DFT results

Crystal & Symmetry & Functional & Result \\
\hline
Ni$_7$GaAs$_2$Te$_2$ & I4/mmm & r2SCAN meta-GGA & hull distance 54 meV/atom; atomisation energy per atom 4.05 eV/atom; D(E$_F$) 0.34 per eV per atom; γ$_{band}$ 9.6 mJ/(mol K²); density 8.03 g/cm^3; ΔE$_f$ with SOC -0.242 eV/atom \\
Ba2IrPt3Sn4 & P-4m2 & r2SCAN meta-GGA & hull distance 26 meV/atom; atomisation energy per atom 4.88 eV/atom; D(E$_F$) 0.56 per eV per atom; γ$_{band}$ 13.2 mJ/(mol K²); density 10.58 g/cm^3; ΔE$_f$ with SOC -0.728 eV/atom \\
Zr2VAuN & P4/mmm & r2SCAN meta-GGA & hull distance 17 meV/atom; atomisation energy per atom 5.89 eV/atom; D(E$_F$) 0.38 per eV per atom; γ$_{band}$ 4.50 mJ/(mol K²); density 9.21 g/cm^3; ΔE$_f$ with SOC -1.060 eV/atom \\
Sc$_3$Al$_2$B$_2$ & Cmmm & r2SCAN meta-GGA & hull distance 25 meV/atom; atomisation energy per atom 5.16 eV/atom; D(E$_F$) 0.30 per eV per atom; γ$_{band}$ 4.97 mJ/(mol K²); density 3.31 g/cm^3 \\
Ti$_2$CuZn$_3$ & Pmm2 & r2SCAN meta-GGA & hull distance 55 meV/atom; atomisation energy per atom 3.14 eV/atom; D(E$_F$) 0.43 per eV per atom; γ$_{band}$ 6.12 mJ/(mol K²); density 6.76 g/cm^3 \\
Ba$_2$Zr$_2$O$_5$ & Imma & r2SCAN meta-GGA & hull distance 102 meV/atom; atomisation energy per atom 6.52 eV/atom; D(E$_F$) 0.05 per eV per atom; γ$_{band}$ 0.99 mJ/(mol K²); density 5.96 g/cm^3 \\
Y$_6$Ag$_2$N & P2$_1$/c & r2SCAN meta-GGA & hull distance 23 meV/atom; atomisation energy per atom 4.48 eV/atom; D(E$_F$) 0.70 per eV per atom; γ$_{band}$ 14.85 mJ/(mol K²); density 5.63 g/cm^3 \\
Ba$_2$Cu$_5$Zn$_{12}$ & R$\bar{3}$m & r2SCAN meta-GGA & hull distance 64 meV/atom; atomisation energy per atom 2.30 eV/atom; D(E$_F$) 0.31 per eV per atom; γ$_{band}$ 13.7 mJ/(mol K²); density 7.30 g/cm^3 \\
Sr$_4$Fe$_3$InO$_{12}$ & Im$\bar{3}$m & r2SCAN+U & hull distance 39 meV/atom; D(E$_F$) 0.09 per eV per atom; γ$_{band}$ 4.2 mJ/(mol K²); density 5.73 g/cm^3 \\
Zr$_2$ZnGe$_2$ & C2/m & r2SCAN meta-GGA & hull distance 40 meV/atom; atomisation energy per atom 4.79 eV/atom; D(E$_F$) 0.23 per eV per atom; γ$_{band}$ 2.70 mJ/(mol K²); density 7.34 g/cm^3 \\
MnRhPdPt & Pmmm & r2SCAN meta-GGA & hull distance 56 meV/atom; atomisation energy per atom 4.96 eV/atom; D(E$_F$) 0.84 per eV per atom; γ$_{band}$ 7.92 mJ/(mol K²); density 13.17 g/cm^3; ΔE$_f$ with SOC -0.339 eV/atom \\
U$_2$Co$_3$Al$_9$ & Cmcm & r2SCAN meta-GGA & hull distance 21 meV/atom; atomisation energy per atom 4.48 eV/atom; D(E$_F$) 0.35 per eV per atom; γ$_{band}$ 11.5 mJ/(mol K²); density 6.79 g/cm^3; ΔE$_f$ with SOC -0.386 eV/atom \\
BiNiF$_6$ & P312 & r2SCAN+U & hull distance 42 meV/atom; D(E$_F$) 0.13 per eV per atom; γ$_{band}$ 2.56 mJ/(mol K²); density 5.75 g/cm^3; ΔE$_f$ with SOC -2.142 eV/atom \\
Ti6CO2N3 & C2/m & r2SCAN meta-GGA & hull distance 14 meV/atom; atomisation energy per atom 6.73 eV/atom; D(E$_F$) 0.45 per eV per atom; γ$_{band}$ 12.8 mJ/(mol K²); density 5.32 g/cm^3 \\
Cr2Rh3Ir4 & C2/m & r2SCAN meta-GGA & hull distance 50 meV/atom; atomisation energy per atom 5.90 eV/atom; D(E$_F$) 0.91 per eV per atom; γ$_{band}$ 19.35 mJ/(mol K²); density 15.86 g/cm^3; ΔE$_f$ with SOC -0.151 eV/atom \\
Mg$_3$GeN & Pm$\bar{3}$m & r2SCAN meta-GGA & hull distance 100 meV/atom; atomisation energy per atom 3.28 eV/atom; D(E$_F$) 0.59 per eV per atom; γ$_{band}$ 6.90 mJ/(mol K²); density 3.48 g/cm^3 \\
LaPd$_6$Sb$_3$ & P1 & r2SCAN meta-GGA & hull distance 121 meV/atom; atomisation energy per atom 4.20 eV/atom; D(E$_F$) 0.45 per eV per atom; γ$_{band}$ 10.6 mJ/(mol K²); density 9.60 g/cm^3; ΔE$_f$ with SOC -0.578 eV/atom \\
Sr3Pd2Au3 & Cmcm & r2SCAN meta-GGA & hull distance 26 meV/atom; atomisation energy per atom 3.71 eV/atom; D(E$_F$) 0.33 per eV per atom; γ$_{band}$ 6.16 mJ/(mol K²); density 8.55 g/cm^3; ΔE$_f$ with SOC -0.721 eV/atom \\
Y$_8$NiCu$_2$ & C2/m & r2SCAN meta-GGA & hull distance 51 meV/atom; atomisation energy per atom 4.24 eV/atom; D(E$_F$) 0.76 per eV per atom; γ$_{band}$ 19.7 mJ/(mol K²); density 5.25 g/cm^3 \\
Co$_2$Ni$_2$Rh & C2/m & r2SCAN meta-GGA & hull distance 28 meV/atom; atomisation energy per atom 4.83 eV/atom; D(E$_F$) 0.77 per eV per atom; γ$_{band}$ 9.05 mJ/(mol K²); density 9.84 g/cm^3 \\
MnPd$_2$Au$_3$ & Fddd & r2SCAN meta-GGA & hull distance 48 meV/atom; atomisation energy per atom 3.86 eV/atom; D(E$_F$) 0.32 per eV per atom; γ$_{band}$ 4.50 mJ/(mol K²); density 14.62 g/cm^3; ΔE$_f$ with SOC -0.257 eV/atom \\
FeCoPt & I4mm & r2SCAN meta-GGA & hull distance 64 meV/atom; atomisation energy per atom 5.23 eV/atom; D(E$_F$) 0.54 per eV per atom; γ$_{band}$ 3.81 mJ/(mol K²); density 13.27 g/cm^3; ΔE$_f$ with SOC -0.195 eV/atom \\
Cu$_5$Cr$_2$O$_{10}$ & P$\bar{1}$ & r2SCAN meta-GGA & hull distance 49 meV/atom; atomisation energy per atom 4.44 eV/atom; D(E$_F$) 0.16 per eV per atom; γ$_{band}$ 6.6 mJ/(mol K²); density 4.73 g/cm^3 \\
MgRuSi & Fmmm & r2SCAN meta-GGA & hull distance 51 meV/atom; atomisation energy per atom 4.69 eV/atom; D(E$_F$) 0.09 per eV per atom; γ$_{band}$ 0.63 mJ/(mol K²); density 5.08 g/cm^3 \\